Within r²SCAN+rVV10, Ca3SbAs in Cmce is found to have an EFG Vzz (Sb) of -6.76 ×10²¹ V/m², a η of the EFG at Sb of 0.68, a magnitude of e²qQ/h at the Sb site of 88.8 MHz, a highest NQR transition frequency for Sb of 24.8 MHz, an EFG Vzz (As) of 5.54 ×10²¹ V/m² and a η of the EFG at As of 0.58.